DFT results

1. BaCo2Si2O7 [C2/c]: HSE06 hybrid DFT largest sphere-integrated Co moment magnitude 2.57 Bohr magnetons
2. SrPdCu4 [F-43m]: MS0 density of states within about 0.2 eV of the Fermi energy 0.221 states/eV per atom
3. paraelectric SbSI, CB electrons: HSE06 + SOC absolute Seebeck coefficient S(T = 600 K) at doping level N = 1e+18 cm⁻³ -600 μV K⁻¹, absolute Seebeck coefficient S(T = 600 K) at doping level N = 1e+19 cm⁻³ -402 μV K⁻¹, absolute Seebeck coefficient S(T = 600 K) at doping level N = 1e+20 cm⁻³ -208 μV K⁻¹, absolute Seebeck coefficient S(T = 600 K) at doping level N = 1e+21 cm⁻³ -53 μV K⁻¹
4. LiPbSb [F-43m]: PET-MAD-S 1.6 (machine-learned potential) atomic volume 31.7 Å³ per atom
5. HgZnS2 [P3m1]: r2SCAN meta-GGA atomic volume 22.6 Å³ per atom
6. Tl2BiInS4 [R-3m]: r2SCAN meta-GGA high-frequency dielectric constant ε∞ 10.57, wavenumber of the softest optical phonon 30 cm-1, top of the phonon spectrum at Γ with the LO–TO correction applied 266 cm-1, largest principal refractive index 3.36, average Born effective charge of In 4.26 e
7. PdSeO3 [P21/m]: r2SCAN+rVV10 bulk modulus B 30 GPa
8. Ce3CuSiS7 [P63]: r2SCAN meta-GGA density-of-states mass of conduction electrons 5.0 m0, effective density of states at the conduction band edge at room temperature 2.8e+20 cm^-3, energy difference from the first conduction band to the next with the same spin 0.00 eV, absolute energy difference between the majority- and minority-spin conduction band edges 0.26 eV, m*_DOS,h 25 m0, effective density of states for holes at room temperature 3.2e+21 cm^-3